orthorhombic Rb$_5$SbO$_4$Cl$_2$ (space group Amm2); r2SCAN+rVV10; principal EFG component V$_{zz}$ at the Sb site: -2.44 ×10²¹ V/m²; asymmetry parameter of the electric field gradient at Sb: 0.37; magnitude of C$_Q$(Sb): 32.0 MHz; highest zero-field quadrupole resonance frequency of the Sb nuclei: 9.36 MHz; principal EFG component V$_{zz}$ at the Cl site: -2.64 ×10²¹ V/m²; asymmetry parameter of the electric field gradient at Cl: 0.32
triclinic Hg$_7$InS$_6$Cl$_5$ (space group P-1); r2SCAN+rVV10; principal EFG component V$_{zz}$ at the In site: -3.04 ×10²¹ V/m²; asymmetry parameter of the electric field gradient at In: 0.81; magnitude of C$_Q$(In): 56.7 MHz; highest zero-field quadrupole resonance frequency of the In nuclei: 8.93 MHz
ScGa (space group I41/amd); r²SCAN; principal EFG component V$_{zz}$ at the Sc site: -0.43 ×10²¹ V/m²; asymmetry parameter of the electric field gradient at Sc: 0.12; magnitude of C$_Q$(Sc): 2.29 MHz; highest zero-field quadrupole resonance frequency of the Sc nuclei: 0.491 MHz; principal EFG component V$_{zz}$ at the Ga site: 2.36 ×10²¹ V/m²; asymmetry parameter of the electric field gradient at Ga: 0.88
Rb4Sr3UO8 (space group R-3m); r²SCAN; principal EFG component V$_{zz}$ at the Sr site: 14.5 ×10²¹ V/m²; asymmetry parameter of the electric field gradient at Sr: 0.64; magnitude of C$_Q$(Sr): 107 MHz; highest zero-field quadrupole resonance frequency of the Sr nuclei: 17.2 MHz; principal EFG component V$_{zz}$ at the U site: 25.8 ×10²¹ V/m²; asymmetry parameter of the electric field gradient at U: 0.00
Fr3K(SeO3)2 (space group P-3m1); r²SCAN; principal EFG component V$_{zz}$ at the O site: 13.7 ×10²¹ V/m²; asymmetry parameter of the electric field gradient at O: 0.07; magnitude of C$_Q$(O): 8.51 MHz; highest zero-field quadrupole resonance frequency of the O nuclei: 2.55 MHz
CuSiF6·4H2O (space group P21/c); r2SCAN+U+rVV10; principal EFG component V$_{zz}$ at the Cu site: -19.8 ×10²¹ V/m²; asymmetry parameter of the electric field gradient at Cu: 0.03; magnitude of C$_Q$(Cu): 105 MHz; highest zero-field quadrupole resonance frequency of the Cu nuclei: 52.7 MHz; principal EFG component V$_{zz}$ at the Si site: -1.42 ×10²¹ V/m²; asymmetry parameter of the electric field gradient at Si: 0.36